Q: What does DFT (r2SCAN) give for AlOF [Pnma] (at 300 K)?
A: The percentage ratio of third-order to harmonic forces under classical thermal sampling is 13, the four-phonon percentage of the total scattering rate of heat-carrying phonons is 12 and the percentage of κ_lat carried by phonon coherences is 14.

Q: What does r2SCAN+U give for Ba2MnHfO6 [#225] (temp. 600 K)?
A: The percentage ratio of third-order to harmonic forces under classical thermal sampling is 19, the four-phonon percentage of the total scattering rate of heat-carrying phonons is 7 and the percentage of κ_lat carried by phonon coherences is 7.

Q: What does DFT (r2SCAN) give for Sr3CdPtO6 [R-3c] (at 600 K)?
A: The percentage ratio of third-order to harmonic forces under classical thermal sampling is 22, the four-phonon percentage of the total scattering rate of heat-carrying phonons is 9 and the percentage of κ_lat carried by phonon coherences is 21.

Task: estimate the DFT (r2SCAN) result for La3GaO6 [Cmc21] (at 300 K).
Answer: percentage ratio of third-order to harmonic forces under classical thermal sampling 17, four-phonon percentage of the total scattering rate of heat-carrying phonons 6 and percentage of κ_lat carried by phonon coherences 11

Task: estimate the DFT (r2SCAN) result for α-germanium (temp. 600 K).
Answer: percentage ratio of third-order to harmonic forces under classical thermal sampling 21, four-phonon percentage of the total scattering rate of heat-carrying phonons 17 and percentage of κ_lat carried by phonon coherences 1

Task: estimate the DFT (r2SCAN) result for BiAl(BO3)2 [#5] (temp. 300 K).
Answer: percentage ratio of third-order to harmonic forces under classical thermal sampling 14

Q: What does DFT (r2SCAN) give for Sr3ErRhO6 [#167] (temp. 300 K)?
A: The percentage ratio of third-order to harmonic forces under classical thermal sampling is 14, the four-phonon percentage of the total scattering rate of heat-carrying phonons is 5 and the percentage of κ_lat carried by phonon coherences is 7.

Q: What does DFT (r2SCAN) give for brannerite-type magnesium metavanadate (temp. 600 K)?
A: The percentage ratio of third-order to harmonic forces under classical thermal sampling is 20, the four-phonon percentage of the total scattering rate of heat-carrying phonons is 16 and the percentage of κ_lat carried by phonon coherences is 25.

Task: estimate the r2SCAN+U result for Sr8Fe2Ru2O13 [#12] (temp. 600 K).
Answer: percentage ratio of third-order to harmonic forces under classical thermal sampling 24, four-phonon percentage of the total scattering rate of heat-carrying phonons 10 and percentage of κ_lat carried by phonon coherences 29

Task: estimate the DFT (r2SCAN) result for AlSnO3 [P-31m] (at 300 K).
Answer: percentage ratio of third-order to harmonic forces under classical thermal sampling 14, four-phonon percentage of the total scattering rate of heat-carrying phonons 3 and percentage of κ_lat carried by phonon coherences 1

Q: What does DFT (r2SCAN) give for CuMnHfS4 [#74] (temp. 300 K)?
A: The percentage ratio of third-order to harmonic forces under classical thermal sampling is 21, the four-phonon percentage of the total scattering rate of heat-carrying phonons is 11 and the percentage of κ_lat carried by phonon coherences is 6.

Q: What does r2SCAN+U give for MgNi4O8 [#166] (temp. 300 K)?
A: The percentage ratio of third-order to harmonic forces under classical thermal sampling is 13, the four-phonon percentage of the total scattering rate of heat-carrying phonons is 3 and the percentage of κ_lat carried by phonon coherences is 1.

Task: estimate the DFT (r2SCAN) result for elpasolite Cs2KCuF6 (temp. 300 K).
Answer: percentage ratio of third-order to harmonic forces under classical thermal sampling 25, four-phonon percentage of the total scattering rate of heat-carrying phonons 20 and percentage of κ_lat carried by phonon coherences 11

Q: What does DFT (r2SCAN) give for CsZnBP2O8 [P-1] (at 300 K)?
A: The percentage ratio of third-order to harmonic forces under classical thermal sampling is 13.

Q: What does DFT (r2SCAN) give for AgFeCr4Se8 [#216] (temp. 600 K)?
A: The percentage ratio of third-order to harmonic forces under classical thermal sampling is 26, the four-phonon percentage of the total scattering rate of heat-carrying phonons is 13 and the percentage of κ_lat carried by phonon coherences is 8.

Task: estimate the r2SCAN+U result for ilmenite-type MnGeO3 [R-3] (at 600 K).
Answer: percentage ratio of third-order to harmonic forces under classical thermal sampling 18, four-phonon percentage of the total scattering rate of heat-carrying phonons 11 and percentage of κ_lat carried by phonon coherences 12